DFT (PBE) gives cubic FeSi in F-43m a volume of the conventional unit cell (Z = 4) of 140.6 Å³. r2SCAN meta-GGA gives tetragonal CdI6Tl4 in P4/mnc a cell volume V of 848.8 Å³ and a number of formula units Z of 2. DFT-LDA predicts that trigonal AlBNP in P3m1 has a unit cell volume of 45.02 Å³ and a number of atoms in the cell of 4. vdW-DF2 predicts that tetragonal PdSe in P42/mbc has a unit cell volume (48 atoms) of 1095 Å³ and a volume per atom of 22.82 Å³. r2SCAN meta-GGA gives monoclinic Ag2CdS2Se2Si in C2 a volume of the conventional unit cell of 381.8 Å³ and a number of formula units Z of 2. SevenNet-0 (machine-learned potential) gives hexagonal CNNb2 in P63/mmc a unit cell volume of 91.46 Å³ and a number of atoms in the cell of 8. r²SCAN+U gives orthorhombic F7Fe2 in Imma a unit cell volume of 494.3 Å³ and a number of formula units Z of 4. PET-OMat-S (machine-learned potential) gives rhombohedral MgPbSSe in R3m a cell volume V (hexagonal axes) of 286.0 Å³ and a number of formula units Z of 3. MACE-MPA-0 (machine-learned potential) gives monoclinic Al7CoCu6 in P2/m a volume of the conventional unit cell of 181.0 Å³ and a number of atoms in the cell of 14. DFT (PBE) gives cubic Ba2O6SnTi in Fm-3m a conventional cell volume (Z = 4) of 550.9 Å³ and a volume per atom of 13.77 Å³. r²SCAN+D4 predicts that danburite (B2CaO8Si2) has a cell volume V of 540.3 Å³ and a number of formula units Z of 4. HSE06 hybrid DFT predicts that triclinic MoN4Sc3 in P-1 has a unit cell volume of 345.0 Å³, a number of atoms in the cell of 32 and a volume per atom of 10.78 Å³. MACE-MPA-0 (machine-learned potential) gives tetragonal Mg2N4SiSn in I-4 a unit cell volume of 201.8 Å³ and a number of formula units Z of 2. rSCAN predicts that Pb2SnZnS4 in P4/mmm has a cell volume (8 atoms) of 192.4 Å³. DFT (PBEsol) gives rhombohedral Ga2Mg in R32 a volume of the conventional unit cell (hexagonal axes) of 331.4 Å³ and a number of atoms in the cell of 18. r²SCAN+rVV10 predicts that trigonal CuHf3ScTe2Zr2 in P3121 has a volume of the unit cell (27 atoms) of 565.1 Å³. PBE+D3(BJ) predicts that monoclinic As2S3Sb2Te3 in Cm has a volume of the unit cell of 505.6 Å³ and a number of formula units Z of 2. MACE-MPA-0 (machine-learned potential) gives monoclinic B2Li4O5 in C2/c a volume of the conventional unit cell (Z = 4) of 410.7 Å³. r²SCAN+rVV10 predicts that FeAsSe in P21/c has a cell volume (12 atoms) of 186.2 Å³. r²SCAN+rVV10 predicts that K2PtCl6-type Cl6Tl2Zr has a unit cell volume (36 atoms) of 976.3 Å³ and a volume per atom of 27.12 Å³. DFT (PBEsol) gives orthorhombic Au2InS4Sc in P2221 (remark: doubtful: it relaxed to a cell whose proportions differ from the given one's by over 8%) a cell volume V (16 atoms) of 365.1 Å³. r²SCAN+rVV10 predicts that orthorhombic As2CuLi5 in Pmmn has a conventional cell volume of 242.4 Å³ and a number of formula units Z of 2. SevenNet-0 (machine-learned potential) gives tetragonal O4SnZn2 in I-42d a cell volume (28 atoms) of 383.9 Å³ and a volume per atom of 13.71 Å³. optPBE-vdW gives orthorhombic Si2Ta in Fddd a conventional cell volume of 361.9 Å³, a number of atoms in the cell of 24 and a volume per atom of 15.08 Å³. r²SCAN+D3(BJ) gives monoclinic C6H6IAs in P21/m a unit-cell volume of 382.6 Å³ and a number of atoms in the cell of 28. r2SCAN meta-GGA predicts that cubic BiIrSn in F-43m has a unit cell volume of 279.6 Å³ and a number of formula units Z of 4. r2SCAN meta-GGA gives hexagonal Al3Ba in P63/mmc a unit cell volume of 219.8 Å³ and a number of atoms in the cell of 8. PET-OMAD-S (machine-learned potential) gives SnGe3 in P3m1 a unit-cell volume of 204.5 Å³ and a number of formula units Z of 2. r2SCAN meta-GGA gives tetragonal Ni3Ta in I4/mmm a unit cell volume (40 atoms) of 481.2 Å³ and a volume per atom of 12.03 Å³. r2SCAN meta-GGA gives monoclinic Li2Na2O4Sn in C2/m a unit cell volume (18 atoms) of 211.9 Å³. r2SCAN meta-GGA predicts that cubic Ca3O12Si3Tb2 in Ia-3d has a unit cell volume (160 atoms) of 1989 Å³ and a volume per atom of 12.43 Å³. r2SCAN meta-GGA predicts that tetragonal CeK2O8P2 in I41/amd has a unit cell volume of 834.1 Å³ and a number of atoms in the cell of 52.